DFT-PBEsol run on Mo8AlCdGe2C4 (space group Imm2) finished: density of states within about 0.4 eV of the Fermi energy = 0.543 states/eV per atom, VRH shear modulus G = 107.6 GPa, Hill-averaged Young's modulus = 276.1 GPa, alloy formation enthalpy from the P-6m2 parent compounds Mo4AlGeC2 and Mo4CdGeC2 = 3.837 meV per atom, Poisson's ratio (Voigt–Reuss–Hill average) = 0.283, longitudinal wave velocity of the polycrystalline aggregate = 6.437 km s⁻¹
HSE06 + SOC run on InAs1−xPx (x = 0.8125)/In0.4375Al0.5Ga0.0625As heterojunction, coherently strained to (001)-oriented InP finished: barrier height for electrons going from InAs0.1875P0.8125 to In0.4375Al0.5Ga0.0625As = 0.305 eV, barrier height for holes going from InAs0.1875P0.8125 to In0.4375Al0.5Ga0.0625As = -0.076 eV, calculated energy gap of InAs0.1875P0.8125 = 1.166 eV, calculated energy gap of In0.4375Al0.5Ga0.0625As = 1.396 eV
PBEsol+D3(BJ) run on MgZn4Se5 (space group I-4) (remark: doubtful: it includes the strain energy of another functional's geometry) finished: E_form = -0.70 eV per atom
DFT-r2SCAN run on TlAlMo2O8 (space group P-3m1) (remark: has imaginary modes; without LO-TO splitting) finished: highest optical phonon frequency at Γ = 1013 cm⁻¹
DFT-r2SCAN run on Mg2Si2As3P (space group C2), self-trapped electron polaron (remark: no self-trapped carrier was found) finished: polaron self-trapping energy = 0.00 eV
rev-vdW-DF2 run on NO2 (space group Pnma) finished: mass per unit volume = 2.04 g/cm³, energy above the lowest-energy combination of other phases = 93 meV per atom; vs observed: NO2 (solid, Im-3): density 1.979 g/cm³ (78 K)
DFT-HSE06 run on amorphous Si64Sr36 oxide (remark: a learned potential made the glass) finished: calculated electronic gap counting tail states = 5.277 eV
DFT-r2SCAN run on Cr5W4 (space group P-3m1) (remark: doubtful: it includes the strain energy of another functional's geometry) finished: E_form = 0.22 eV per atom
HSE06 + SOC run on Ag2Bi2O2SeS (space group P4mm), electrons finished: Seebeck coefficient at 900 K and a carrier concentration of 1e+18 cm⁻³ = -462 uV/K, Seebeck coefficient at 900 K and a carrier concentration of 1e+19 cm⁻³ = -299 uV/K, Seebeck coefficient at 900 K and a carrier concentration of 1e+20 cm⁻³ = -142 uV/K
DFT-r2SCAN run on Ba2AgIn2 (space group C2/m) finished: main component Vzz of the EFG tensor at Ag = 18.3 ×10²¹ V/m², Ag quadrupolar asymmetry parameter ηQ = 0.10
a learned potential run on amorphous Si57Al43 oxide finished: ρ_mass = 2.408 g/cm³, atomic density = 71.911 atoms/nm³, cation coordination number (average) = 4.094
r2SCAN+D3(BJ) run on W2SnS3Se3 (space group Cm), +1.6% biaxial strain in the (001) plane finished: cell length a = 18.25 Å, b-axis length = 3.403 Å, unit cell dimension c = 6.575 Å, mass per unit volume = 7.047 g/cm³, mean NN distance = 2.495 Å, minimum first-shell distance around S = 2.442 Å